PBEsol+DMFT gives Cu2Ag2Co3 [Cm, no. 8] (under 10 GPa pressure) an electronic heat capacity coefficient of 93.03 mJ/(mol K²).
r2SCAN+rVV10, harmonic predicts that Be8SnTe10 [P2221] has an edge wavenumber ratio ν_high/ν_low for the first gap in the r2SCAN lattice vibration spectrum (1 in the absence of a gap) of 1.12, a vibrational zero-point energy at the r²SCAN level of 46.6 meV atom⁻¹ and a S_vib(298 K, r2SCAN) of 566 J/(mol K).
Experiment gives NbC (Fm-3m) a Sommerfeld coefficient of 2.84 mJ/(mol K²) (nearly stoichiometric composition). PBEsol+DMFT gives columbium carbide (NbC) [Amm2, no. 38] an electronic heat capacity coefficient of 4.320 mJ/(mol K²).
r2SCAN+rVV10 gives CrAg2BaSe4 [I222, no. 23] a convex hull distance ΔE_hull of 103 meV atom⁻¹, a cohesive energy Ec of 3.71 eV/atom, a density of states at the Fermi level of 0.15 per eV per atom, a band value of the electronic specific heat coefficient of 2.88 mJ/(mol K²) and a density of 5.80 g/cm³.
r2SCAN, harmonic, at constant volume gives PtMgCa [Pnma, no. 62] a r2SCAN harmonic phonon heat capacity at 298 K of 70.8 J/(mol K).
PBEsol+DMFT predicts that TiNb2Ca3O9 [P-3m1, no. 164] has an electronic heat capacity coefficient of 13.10 mJ/(mol K²).
r2SCAN+U predicts that MnMg2AsO6 [P1, no. 1] has a CV at 50 K of 10 J/(mol K), a CV at 100 K of 50 J/(mol K), a CV at 200 K of 132 J/(mol K), a CV at 298 K of 179 J/(mol K), a CV at 600 K of 228 J/(mol K) and a CV at 1000 K of 241 J/(mol K).
r2SCAN meta-GGA predicts that CaLaZn4 [F-43m] has a convex hull distance ΔE_hull of 52 meV atom⁻¹, a cohesive energy Ec of 2.29 eV/atom, a density of states at the Fermi level of 0.43 per eV per atom, a band value of the electronic specific heat coefficient of 6.12 mJ/(mol K²) and a density of 6.00 g/cm³.